First-principles data

When the ZrNb2C3 (010) surface [Immm] (9.0 Å slab) is calculated with v2-sregTM, the work function φ is 3.49 eV. When the MnNb4S8 (10-11) surface [P63/mmc] (top layer half a plane of S, then 2 S and 4 Nb) is calculated with DFT-r2SCAN, the work function φ is 5.10 eV. We ran DFT-r2SCAN on the BaMgSb (113) surface [P4/nmm] and found that its work function φ is 2.25 eV. We ran DFT-r2SCAN on the (114) surface of D022 TaPd3 [I4/mmm] and found that its work function φ is 4.52 eV. We ran r2SCAN+rVV10 on the (131) surface of Sn5Te6 [C2/m] (ending in Sn5Te6 over Sn5Te6) and found that its work function φ is 4.70 eV. We ran DFT-r2SCAN on the V2Ru3Be (01-14) surface [P-3m1] and found that its work function φ is 4.30 eV. When a slab cut parallel to the (110) plane of MgTaPt2 (t ≈ 12 Å, outermost Mg atoms replaced with Cd) is calculated with DFT-r2SCAN, the work function φ is 4.68 eV. We ran DFT-PBEsol on the La5Ir2Zn5 (100) surface [C2/m] (17.2 Å slab) and found that its work function φ is 2.71 eV. We ran DFT-r2SCAN on the TiFe6Al6 (101) surface [Immm] (top layer 2 Al, then 4 Fe) and found that its work function φ is 4.43 eV. We ran DFT-r2SCAN on the (100) surface of TaRh [Pmma] (20.4 Å film) and found that its work function φ is 4.43 eV. We ran DFT-PBEsol on the Zr3Au (110) surface [P4/mmm] (6.8 Å slab) and found that its work function φ is 3.90 eV. When the LiSc3S4 (01-18) surface [R-3m] is calculated with DFT-r2SCAN, the work function φ is 3.11 eV.